When AuTaSe [C2/m] is calculated with r²SCAN+rVV10, the unit cell volume (Z = 52) is 2976 Å³.
We ran PET-MAD-S 1.6 (machine-learned potential) on anti-CdCl2-type Cs2O [R-3m] (remark: doubtful: it relaxed to a cell whose proportions differ from the given one's by over 8%) and found that its unit cell volume (hexagonal axes) is 295.0 Å³ and its number of formula units Z is 3.
We ran PBE on Ni20B6Sn3 [Fm-3m] and found that its unit cell volume (116 atoms) is 1213 Å³.
We ran r²SCAN0 on La4Cu6MnS10 [P-1] and found that its unit cell volume (Z = 1) is 409.1 Å³ and its volume per atom is 19.48 Å³.
When Nd3FeSn [Pm-3m] is calculated with PBEsol (remark: doubtful), the unit cell volume is 124.6 Å³, the number of atoms in the cell is 5 and the volume per atom is 24.91 Å³.
We ran r²SCAN+U on Mg32BeV7O40 [P4/m] and found that its unit cell volume (Z = 1) is 751.2 Å³ and its volume per atom is 9.390 Å³.
When MnCr2O4 [Fd-3m] is calculated with SevenNet-0 (machine-learned potential), the unit cell volume is 635.4 Å³, the number of atoms in the cell is 56 and the volume per atom is 11.35 Å³.
When RuTa2O7 [Pmmm] is calculated with r²SCAN+rVV10, the unit cell volume (10 atoms) is 125.6 Å³.
We ran PBEsol on RuNbO4 [Cmmm] and found that its unit cell volume (12 atoms) is 132.4 Å³ and its volume per atom is 11.04 Å³.
We ran SCAN on SnS2 [Pnnm] and found that its unit cell volume is 156.6 Å³ and its number of formula units Z is 2.
We ran PBEsol on CdZn5S6 [P3m1] and found that its unit cell volume (12 atoms) is 240.4 Å³.
When PbGeTeO6 [P312] is calculated with r²SCAN+rVV10, the unit cell volume is 122.0 Å³, the number of atoms in the cell is 9 and the volume per atom is 13.56 Å³.
We ran r²SCAN+U on La4MgMo2O12 [C2/m] and found that its unit cell volume is 555.6 Å³ and its number of atoms in the cell is 38.
We ran PET-MAD-S 1.6+D3(BJ) (machine-learned potential) on W3MoS8 [Imm2] and found that its unit cell volume is 430.0 Å³ and its number of formula units Z is 2.
We ran optB88-vdW on KN3 [R-3m] and found that its unit cell volume (hexagonal axes) is 242.3 Å³, its number of formula units Z is 3 and its volume per atom is 20.19 Å³.
We ran PET-MAD-S 1.6 (machine-learned potential) on CsTcBr6 [R-3m] and found that its unit cell volume (hexagonal axes, 24 atoms) is 832.4 Å³.
We ran SevenNet-l3i5 (machine-learned potential) on Ba2PbO4 [Pbam] and found that its unit cell volume (14 atoms) is 260.0 Å³.
We ran r²SCAN+U on Ca2FeGaO5 [Pnma] and found that its unit cell volume is 443.5 Å³ and its number of formula units Z is 4.
When Sr2HgO2Cl2 [C2/m] is calculated with r2SCAN, the unit cell volume (14 atoms) is 309.7 Å³.
We ran MS1 on Al4As2PSb [I-4] and found that its unit cell volume (16 atoms) is 384.6 Å³ and its volume per atom is 24.04 Å³.
We ran r2SCAN on HoCuGe [P63mc] and found that its unit cell volume is 110.5 Å³ and its number of formula units Z is 2.
When HfGa2Al3 [P-4m2] is calculated with PBEsol, the unit cell volume is 105.4 Å³, the number of atoms in the cell is 6 and the volume per atom is 17.56 Å³.
When Al3N2As [P3m1] is calculated with HSE06, the unit cell volume is 82.25 Å³, the number of atoms in the cell is 6 and the volume per atom is 13.71 Å³.
When CdZnTe2 [R-3m] is calculated with PET-OMAD-S (machine-learned potential), the unit cell volume (hexagonal axes) is 296.9 Å³ and the number of formula units Z is 3.
When Ca2Mo3O8 [R3m] is calculated with HSE06, the unit cell volume (hexagonal axes, Z = 3) is 478.5 Å³.
When NaNiO2 [P63/mmc] is calculated with PBEsol, the unit cell volume (8 atoms) is 93.04 Å³.
We ran MACE-MPA-0+D3(BJ) (machine-learned potential) on ordered GaTe0.5S0.5 [P-3m1] and found that its unit cell volume (16 atoms) is 412.2 Å³.
When alpha-cristobalite GeO2 [P41212] is calculated with HSE06, the unit cell volume is 187.4 Å³ and the number of atoms in the cell is 12.
When Zr3Co2PdAl3 [P-62m] is calculated with MACE-MPA-0 (machine-learned potential), the unit cell volume is 147.9 Å³ and the number of formula units Z is 1.
When ordered CaAg2Sn0.5Ge1.5 [Amm2] is calculated with PET-OMat-S (machine-learned potential), the unit cell volume (20 atoms) is 442.2 Å³.
We ran PET-OMat-S (machine-learned potential) on MoPd7Pt [Imm2] and found that its unit cell volume (Z = 2) is 273.9 Å³ and its volume per atom is 15.22 Å³.
We ran r²SCAN+rVV10 on SiC2F5 [P1] and found that its unit cell volume is 838.4 Å³ and its number of atoms in the cell is 64.